Simulation summary

Compound	Symmetry	Functional	Remark	K/G	Longitudinal wave speed c$_{L}$ [km/s]	S-wave velocity V$_{S}$ [km/s]	Mean sound velocity v$_{m}$ [km/s]	Debye temperature [K]	Lower limit of lattice thermal conductivity [W/mK]
O6 Pt1 Sr2 Zr1	No. 225	r2SCAN meta-GGA	-	1.98	6.56	3.61	4.02	507	1.4
Al4 Fe3 Mn1	No. 123	r2SCAN meta-GGA	metallic, and in good metals electrons carry most of the heat	1.82	6.55	3.69	4.10	519	1.4
Pd2 Zn3	No. 166	r2SCAN meta-GGA	metallic, and in good metals electrons carry most of the heat	3.43	4.46	2.04	2.30	284	0.82
Au3 Sn1 Sr2	No. 25	r2SCAN meta-GGA	metallic, and in good metals electrons carry most of the heat	2.44	3.01	1.55	1.74	174	0.38
Si4 U2 W3	No. 14	r2SCAN meta-GGA	metallic, and in good metals electrons carry most of the heat	1.84	4.93	2.77	3.08	359	0.89
In1 Mg1 Y6	No. 123	r2SCAN meta-GGA	metallic, and in good metals electrons carry most of the heat	1.73	4.05	2.31	2.57	246	0.50
Al1 Au4 Mg2 Sn1	No. 166	r2SCAN meta-GGA	metallic, and in good metals electrons carry most of the heat	6.49	3.14	1.12	1.28	145	0.43
Y4Ga5Ge2	P2/m	r2SCAN meta-GGA	metallic, and in good metals electrons carry most of the heat	1.86	4.72	2.64	2.94	315	0.72